Computed values

Lu3TiH8 (Pm-3m, cubic)
functional: PET-OMAD-S (machine-learned potential)
shear modulus (VRH average): 66.92 GPa
aggregate Young's modulus Y (VRH): 176.0 GPa
maximum zone-centre phonon frequency ω_max of the modelled cell: 1304 1/cm
mixing energy relative to LuH2 and TiH2 in the Fm-3m structure: 45.33 meV atom⁻¹
Voigt-Reuss-Hill Poisson ratio ν_VRH: 0.315
longitudinal sound velocity v_l (polycrystalline): 5.320 km/s